Calculated properties

m-HfO2, nitrogen–hydrogen complex (N_i–H_i)
functional: PBE0
remark: H_i–N_i can rearrange into a lower defect
(4+/3+) defect level above the top of the valence band: 1.10 eV
(3+/2+) defect level above the top of the valence band: 2.18 eV
(2+/0) defect level above the top of the valence band: 2.46 eV

PbTeO3 (space group P41), N on O's site, site 4a at 0.06 0.88 0.95
functional: HSE06
(3+/2+) defect level above the top of the valence band: 0.63 eV
(3+/2+) defect level below the bottom of the conduction band: 3.19 eV

hexagonal Ba3Ir(CN)3 (space group P6_3/m), carbon vacancy defect
functional: HSE06
(2+/+) defect level above the top of the valence band: 0.03 eV
(2+/+) defect level below the bottom of the conduction band: 1.11 eV
(+/0) defect level above the top of the valence band: 0.18 eV
(+/0) defect level below the bottom of the conduction band: 0.95 eV
(0/-) defect level above the top of the valence band: 0.61 eV
(0/-) defect level below the bottom of the conduction band: 0.53 eV

CaGeO3 wollastonite, nitrogen-on-oxygen substitution, 2i Wyckoff site with reduced coordinates (0.26, 0.32, 0.27)
functional: HSE06
(3+/2+) defect level above the top of the valence band: 0.38 eV
(3+/2+) defect level below the bottom of the conduction band: 5.11 eV
(0/-) defect level above the top of the valence band: 2.81 eV
(0/-) defect level below the bottom of the conduction band: 2.68 eV

θ-Al2O3 (space group C2/m), F on O's site next to N on O's site
functional: r2SCAN
(2+/+) defect level above the top of the valence band: -0.28 eV
(+/0) defect level above the top of the valence band: 1.09 eV
(0/2-) defect level above the top of the valence band: 5.68 eV

monoclinic CuGaTeSe (space group Cc), fluorine-on-tellurium substitution
functional: r²SCAN+rVV10 with HSE06 band edges
(+/-) defect level above the top of the valence band: 0.69 eV
(+/-) defect level below the bottom of the conduction band: 0.67 eV

monoclinic Li5ReO6 (space group C2/m), native oxygen interstitial
functional: r²SCAN with HSE06 band edges
(+/0) defect level above the top of the valence band: 2.23 eV
(+/0) defect level below the bottom of the conduction band: 1.37 eV

HfZrO4 (space group Pc), yttrium–strontium complex (Y_Zr–Sr_Hf), long-range-ordered alloy
functional: PBE0
remark: the host may rearrange around Sr_Hf–Y_Zr(0)
(0/-) defect level above the top of the valence band: 1.20 eV